DFT results

At the HSE12s level, intermetallic Ag₈Sn (I4/mmm, no. 139) shows a V/N of 18.5 Å3/atom. At the DFT-r2SCAN level, the nickel palladium indium selenide Ni₂Pd₉InSe₂ (P4/mmm, no. 123) shows a G of 45 GPa and an elastic modulus of 123 GPa. At the DFT-HSE06 level, Y₃As₂P (P-3m1, no. 164) shows a computed band gap Eg of 0.00 eV. At the r²SCAN and HSE06 level, the lutetium copper oxide LuCu₂O₄ (I4₁/a, no. 88) shows an optical permittivity ε_opt of 5.97, an ionic contribution to the dielectric constant of 5.60, a RI of 2.44, an optical anisotropy Δn of 0.333, a sub-bandgap reflectance of 0.176 and an electronic polarizability of 11.0 Å³ per formula unit. According to r²SCAN+rVV10, RbPbI₂F (P4/mmm, no. 123) has a hull distance of 101 meV per atom, a cohesive energy Ec of 3.14 eV atom⁻¹, a ρ_calc of 4.92 g/cm³ and a heat of formation with spin-orbit effects included of -1.536 eV atom⁻¹. According to r²SCAN+rVV10, glassy SiYMgON (26.5 at.% Si, 11.3 at.% Y, 2.4 at.% Mg, 34.7 at.% O and 25.1 at.% N) (remark: a learned potential made the glass) has a volumetric mass density of 3.595 g/cm³, a Young's modulus E of 132.630 GPa, a mean cation coordination number of 4.761, a mean bond length ⟨d⟩ of 1.969 angstrom and an energy of formation ΔEf of -2.392 eV atom⁻¹. According to DFT-HSE06, the magnesium vanadium oxide MgV₄O₁₀ (P-1, no. 2) has a computed minimum direct band gap of 2.68 eV. At the r²SCANh level, SnWO4 (Ama2) shows a computed minimum direct band gap of 2.25 eV, a computed fundamental gap including spin–orbit effects of 1.85 eV, a ρ_calc of 7.41 g/cm³ and a formation energy ΔEcp relative to the most competing phases of 67 meV per atom. Experiment gives SnWO4 (β, P213) a band gap of 2.7 eV (approximate). Experiment gives SnWO4 (β, cubic, P213) a band gap of 2.6 eV. At the r²SCAN+rVV10 level, Y₈AuSb₃Te₄ (R-3m, no. 166) shows a total ms (with SOC) of 0.88 μB per formula unit. According to DFT-r2SCAN, the Sc₂Mg₂PdPt₂Zn(112) surface (P-4m2, no. 115) (terminated by Sc₂Mg₂PdPt₂Zn over Sc₂Mg₂PdPt₂Zn) has a γ_surf of 1.27 J m-2. According to r²SCAN+U shifted to the HSE06 gap, Mn₂O₃F (Imma, no. 74) has a refractive index at 589 nm for light polarized along a of 3.08, a nb(589 nm) of 3.66 and a nc(589 nm) of 3.34. According to DFT-r2SCAN, PdAu2Zn6 (Immm) has a reflectivity for light of wavelength 450 nm of 66 %, a reflectivity for light of wavelength 550 nm of 79 %, a reflectivity for light of wavelength 633 nm of 82 % and a reflectivity for light of wavelength 650 nm of 83 %. According to DFT-PBEsol, macedonite (lead titanate) has a ρ_calc of 7.92 g/cm³ and a formation energy ΔEcp relative to the most competing phases of -32 meV per atom. In the lab, it shows a density of 7.97 g/cm³ (tetragonal perovskite). According to DFT-r2SCAN, Ca2Pd3InGa4 (P-4m2) has an interband ε2 at 0.5 eV of 92, an interband ε2 at 0.75 eV of 46, an interband ε2 at 1 eV of 32, an interband ε2 at 1.25 eV of 25, an interband ε2 at 1.5 eV of 18 and an interband ε2 at 2 eV of 8.2. At the r²SCAN shifted to the HSE06 gap + spin-orbit coupling level, Bi₂SeS₂ (R-3m, no. 166) shows a refractive index extrapolated to infinite wavelength of 4.08, an optical permittivity ε_opt of 16.7, a refractive index at 589 nm of 4.95, a long-wavelength birefringence of 0.342, a Δn at 589 nm of 0.483 and a direct absorption onset at α = 1 μm⁻¹ of 0.81 eV. At the DFT-r2SCAN level, intermetallic BaRh₂Zn₂ (I4/mmm, no. 139) shows an average interband ε₂ between 800 and 2500 nm of 25. At the RS-DDH level, Rb₂PdOSe (Imm2, no. 44) ([010]–[001] shear strain: +3.6%) shows a computed band gap Eg of 2.64 eV. At the DFT-HSE06 level, the titanium oxide Ti₆O (Cmmm, no. 65) shows a computed band gap Eg of 0.00 eV. At the HSEsol level, Cd₁₅AlGe₁₅BiAs₃₂ (P1, no. 1) shows a ρ_calc of 5.61 g/cm³ and a formation energy ΔEcp relative to the most competing phases of 34 meV per atom. According to PET-OMat-S (machine-learned potential), SrAuAs (P-6m2) (+0.8% biaxial strain in the (0001) plane) has a V/N of 25.8 Å3/atom. According to r²SCAN+U, the scandium chromium oxide ScCrO₄ (Fddd, no. 70) (remark: without LO-TO splitting) has a maximum zone-center phonon frequency (no LO-TO splitting) of 912 1/cm. At the DFT-r2SCAN level, intermetallic ZrTaRu₂ (Fm-3m, no. 225) shows an ε′(633 nm) of 13 and an imaginary part of the dielectric function at 633 nm of 18. At the HSE06+D3 level, (CH3NH3)2HgCl4 (Cmce) shows a computed minimum direct band gap of 3.36 eV, a ρ_calc of 2.47 g/cm³ and a formation energy ΔEcp relative to the most competing phases of 51 meV per atom. At the r²SCAN + spin-orbit coupling level, the silver tin phosphide Ag₄SnP₁₀ (R3m, no. 160) (remark: The undoped crystal's own electrons and holes change the coefficient by 10 μV/K or more up to 10²⁰ per cm³ at 300 K, up to 10²⁰ at 600 K and up to 10²⁰ at 900 K, and the second set's often at heavier doping and lower temperature too. Those values, of which some even have their sign reversed, hang on the overlap, and on giving electrons and holes the same relaxation time. r2SCAN can close a real gap. HSE06 gives these bands no gap) shows an electrical conductivity per relaxation time σ/τ of the undoped material at 300 K of 8.4 ×10¹⁸ per Ω m s, an electrical conductivity per relaxation time σ/τ of the undoped material at 600 K of 9.2 ×10¹⁸ per Ω m s and an electrical conductivity per relaxation time σ/τ of the undoped material at 900 K of 11 ×10¹⁸ per Ω m s. According to DFT-r2SCAN, Ca2GaAl3 (R-3m) has a volume-specific absorption cross-section σ_abs/V of a small sphere in H₂O (400–700 nm) of 18 μm²/μm³ and a volume-specific absorption cross-section σ_abs/V of a small sphere in H₂O (700–1350 nm) of 4.8 μm²/μm³. According to DFT (LDA), a neutral C vacancy (site 2 of 2) in Ta5Nb3C2N2 (P3m1) (48-atom cell) has a DOS within ~0.4 eV of EF of 0.442 states/eV per atom. According to r²SCAN+rVV10, an orthorhombic Ag₃Sn(100)/rhombohedral Sr₂NI(11-20) junction has a shortest nearest-neighbor distance across the interface of 2.09 angstrom and a potential step due to the interface dipole of 2.08 eV. At the r²SCAN+U level, NiPdUO6 (P42nm) shows an effective hole mass parallel to the ab plane of 12 mₑ and a mh* along c of 31 mₑ. According to r²SCAN+rVV10 with HSE06 band edges, cubic KCl(100) with a polar orthorhombic ZrO₂(100) overlayer has a barrier height for holes going from ZrO₂ to KCl of -0.0696 eV and a barrier height for electrons going from KCl to ZrO₂ of -1.16 eV. At the r²SCAN + spin-orbit coupling level, holes in strontium stannate (SrSnO₃) (Imma, no. 74) shows a Seebeck coefficient at 900 K and a carrier concentration of 1e+18 cm⁻³ of 820 μV K⁻¹, a Seebeck coefficient at 900 K and a carrier concentration of 1e+19 cm⁻³ of 621 μV K⁻¹, a Seebeck coefficient at 900 K and a carrier concentration of 1e+20 cm⁻³ of 423 μV K⁻¹ and a Seebeck coefficient at 900 K and a carrier concentration of 1e+21 cm⁻³ of 226 μV K⁻¹. According to DFT-r2SCAN, the barium lanthanum platinum oxide BaLa₂PtO₅ (P4/mbm, no. 127) has an average LO phonon energy of 44 meV. At the HSE06+BSE level, the rubidium palladium hydride Rb₂PdH₆ (Fm-3m, no. 225) (uniaxial strain ε = +1.6% along [110]) shows a lowest bright exciton energy of 3.824 eV and an index of refraction n at a wavelength of 589 nm accounting for electron-hole attraction of 1.968.